DFT results

We ran PBEsol on Al6PAs4Sb (P3m1) (same cell size and shape as Ga6PAs4Sb) and found that its lowest zone-centre optic mode frequency (negative when imaginary) is 37.55 cm^-1.
When the rubidium scandium cadmium bromide RbScCdBr6 (P312) is calculated with r2SCAN, the lowest zone-centre optic mode frequency (negative when imaginary) is 34.59 cm^-1, the average ε∞ is 3.064, the long-wavelength index of refraction (isotropic average) is 1.751 and the birefringence (ne − no) is -0.161.
We ran HSE06 on the nickel germanide Ni3Ge (P6_3/mmc) and found that its lowest zone-centre optic mode frequency (negative when imaginary) is 21.37 cm^-1.
When Cu3Au-type PtCu3 (ε_[110] = +2%, uniaxial) is calculated with PBEsol, the lowest zone-centre optic mode frequency (negative when imaginary) is 136.4 cm^-1.
When the magnesium yttrium gallium oxide MgYGaO4 (Imma) is calculated with r2SCAN, the lowest zone-centre optic mode frequency (negative when imaginary) is 69.95 cm^-1, the direction-averaged lattice contribution to the thermal conductivity at 300 K is 6.924 W m⁻¹ K⁻¹ and the isotropic average of the lattice thermal conductivity tensor at 300 K in the absence of isotopic disorder is 6.943 W m⁻¹ K⁻¹.
When C15b CaMgNi4 is calculated with PET-OMat-S (machine-learned potential), the lowest zone-centre optic mode frequency (negative when imaginary) is 142.4 cm^-1.
When the Mg-Ni-Al compound Mg5Ni6Al (Immm) is calculated with PBEsol, the lowest zone-centre optic mode frequency (negative when imaginary) is 68.13 cm^-1.
We ran PBEsol on ordered Ga0.5Al0.5BN2 (Amm2) (under biaxial strain of +0.8% in the (001) plane) and found that its lowest zone-centre optic mode frequency (negative when imaginary) is 198.7 cm^-1, its direction-averaged lattice contribution to the thermal conductivity at 300 K is 65.11 W m⁻¹ K⁻¹ and its isotropic average of the lattice thermal conductivity tensor at 300 K in the absence of isotopic disorder is 68.61 W m⁻¹ K⁻¹.
When the Hf-W-Pd compound Hf2WPd (P4/mmm) (+4.5% [110] uniaxial strain, lateral dimensions fixed) is calculated with r2SCAN, the lowest zone-centre optic mode frequency (negative when imaginary) is 77.49 cm^-1.
When MgZr2Ti (P4/mmm) is calculated with r2SCAN, the lowest zone-centre optic mode frequency (negative when imaginary) is 112.1 cm^-1.
When the Hf-Zn compound HfZn5 (Cmmm) is calculated with HSE06, the lowest zone-centre optic mode frequency (negative when imaginary) is 91.74 cm^-1.
We ran PET-MAD-S 1.6 (machine-learned potential) on BaCaCu2P2 (P-3m1) and found that its lowest zone-centre optic mode frequency (negative when imaginary) is 89.52 cm^-1.
We ran rVV10 on BiSbAlS4Br (Cm) and found that its lowest zone-centre optic mode frequency (negative when imaginary) is 48.91 cm^-1.
When ErAu5 (F-43m) is calculated with SevenNet-0 (machine-learned potential), the lowest zone-centre optic mode frequency (negative when imaginary) is -43.33 cm^-1.
We ran rVV10 on Mo3S3Se2Te (P3m1) and found that its lowest zone-centre optic mode frequency (negative when imaginary) is 16.07 cm^-1.
When B2 CoAl (Pm-3m) (+1% biaxial strain in the (111) plane) is calculated with HSE06, the lowest zone-centre optic mode frequency (negative when imaginary) is 324.6 cm^-1.
We ran rev-vdW-DF2 on P2Se3 (P-3m1) (same cell size and shape as As2Se3) and found that its lowest zone-centre optic mode frequency (negative when imaginary) is -102.7 cm^-1.
When the copper zinc gallium telluride CuZn2GaTe4 (I-42m) is calculated with PBEsol, the lowest zone-centre optic mode frequency (negative when imaginary) is 54.42 cm^-1, the direction-averaged lattice contribution to the thermal conductivity at 300 K is 12.73 W m⁻¹ K⁻¹, the κph(300 K) perpendicular to the c axis is 12.74 W m⁻¹ K⁻¹, the c-axis lattice thermal conductivity at 300 K is 12.73 W m⁻¹ K⁻¹ and the isotropic average of the lattice thermal conductivity tensor at 300 K in the absence of isotopic disorder is 13.09 W m⁻¹ K⁻¹.
We ran PBEsol on the In-Sn compound InSn (P6_3/mmc) and found that its lowest zone-centre optic mode frequency (negative when imaginary) is 76.00 cm^-1.
When CaLaRu2Sn2 (P4mm) (+3% biaxial strain in the (001) plane) is calculated with HSE12s, the lowest zone-centre optic mode frequency (negative when imaginary) is 79.81 cm^-1.
We ran PBEsol on SrMgZn (P4/nmm) and found that its lowest zone-centre optic mode frequency (negative when imaginary) is 79.74 cm^-1.
When ilmenite CdSnO3 (R-3) (-1.2% biaxial strain in the (10-10) plane) is calculated with PBEsol, the lowest zone-centre optic mode frequency (negative when imaginary) is 105.0 cm^-1.
We ran rVV10 on AsSeCl (P3m1) (under biaxial strain of +1.5% in the (0001) plane) and found that its lowest zone-centre optic mode frequency (negative when imaginary) is 90.92 cm^-1.
When Ti2PtPdGa2 (P-6m2) is calculated with r2SCAN, the lowest zone-centre optic mode frequency (negative when imaginary) is 85.21 cm^-1.